At the r2SCAN + SOC level, conduction electrons in orthorhombic PdSnS in Pca2<sub>1</sub> (remark: The undoped crystal's own electrons and holes change the coefficient by 10 μV/K or more up to 10¹⁸ per cm³ at 300 K, up to 10¹⁹ at 600 K and up to 10²⁰ at 900 K, and the second set's often at heavier doping and lower temperature too. Those values hang on the gap, and on giving electrons and holes the same relaxation time. r2SCAN usually makes a gap too narrow. HSE06 gives these bands a gap of 0.33 eV) shows a Seebeck coefficient at 300 K (doping 1e+18 per cm³) of -295 μV/K, a Seebeck coefficient at 300 K (doping 1e+19 per cm³) of -222 μV/K, a Seebeck coefficient at 300 K (doping 1e+20 per cm³) of -105 μV/K and a Seebeck coefficient at 300 K (doping 1e+21 per cm³) of -36 μV/K.
According to r2SCAN with HSE06 band edges, Al substituting for Zn in orthorhombic MgZn<sub>2</sub>S<sub>3</sub> in Imm2 (at the chemical potential limit most favorable to the defect) has a formation energy with Fermi level at valence band top (charge +1) of -2.27 eV, a formation energy with Fermi level at valence band top (charge 0) of 1.37 eV and a formation energy with Fermi level at valence band top (charge -1) of 5.22 eV.
At the DFT (r2SCAN) level, tetragonal CuGa<sub>3</sub> in P4/mmm shows a field gradient Vzz (Cu) of 0.31 ×10²¹ V/m², a field gradient's asymmetry (Cu) of 0.00, a quadrupole coupling size (Cu) of 1.66 MHz and a highest NQR line (Cu) of 0.830 MHz.
According to hybrid DFT (HSE06), Ge substituting for Al complexed with an O vacancy in alpha-Al<sub>2</sub>O<sub>3</sub> (remark: Ge_Al–v_O can rearrange into a lower defect) has a transition level above valence band (+3/+1) of 2.33 eV, a transition level below conduction band (+3/+1) of 5.78 eV, a transition level above valence band (+1/0) of 5.70 eV, a transition level below conduction band (+1/0) of 2.41 eV, a transition level above valence band (0/-1) of 6.00 eV and a transition level below conduction band (0/-1) of 2.11 eV.
At the DFT (r2SCAN) level, tetragonal Co<sub>6</sub>Zn<sub>2</sub>CN in P4/mmm (remark: metallic, and in good metals electrons carry most of the heat) shows a bulk over shear modulus of 2.17, a longitudinal sound speed of 6.58 km/s, a transverse sound speed of 3.52 km/s, a mean sound speed of 3.93 km/s, a Debye temperature of 538 K and a minimum lattice thermal conductivity of 1.6 W/(m K).
At the HISS level, cubic ZrNi<sub>4</sub>Au in F-43m shows a density of states within about 0.2 eV of the Fermi level of 0.382 states/eV per atom.
According to hybrid DFT (HSE06), LaCoPbGeSi in Imm2 has a volume of 20.2 Å³/atom.
At the DFT (r2SCAN) level, tetragonal TaNb<sub>2</sub>Ir<sub>3</sub> in P4/mmm shows a field gradient's asymmetry (Ta) of 0.00, a field gradient Vzz (Nb) of -0.85 ×10²¹ V/m² and a field gradient's asymmetry (Nb) of 0.00.
At the DFT (r2SCAN) level, tetragonal PtSe in P4<sub>2</sub>/mmc shows a hole mass (in the ab plane) of 1.1 m_e and a hole mass (along c) of 0.32 m_e.
At the r2SCAN + SOC level, conduction electrons in monoclinic ordered WSe<sub>0.5</sub>S<sub>1.5</sub> in Pm (remark: The undoped crystal's own electrons and holes change the coefficient by 10 μV/K or more up to 10¹⁸ per cm³ at 900 K, and the second set's often at heavier doping and lower temperature too. Those values hang on the gap, and on giving electrons and holes the same relaxation time. r2SCAN usually makes a gap too narrow. HSE06 gives these bands a gap of 1.39 eV) shows a highest power factor over relaxation time (300 K) of 18 ×10¹⁰ W/(m K² s), a highest power factor over relaxation time (600 K) of 53 ×10¹⁰ W/(m K² s) and a highest power factor over relaxation time (900 K) of 87 ×10¹⁰ W/(m K² s).
At the DFT (r2SCAN) level, orthorhombic Ni<sub>4</sub>Pt in Imma shows a magnetic moment of 0.69 μB/atom.
At the r2SCAN+rVV10 shifted to the HSE06 gap level, monoclinic LaZnCl<sub>5</sub> in C2/c shows a refractive index at long wavelengths of 1.70, an electronic permittivity of 2.88, a refractive index at 589 nm of 1.72, a birefringence at long wavelengths of 0.018, a birefringence at 589 nm of 0.019 and a Abbe number of 38.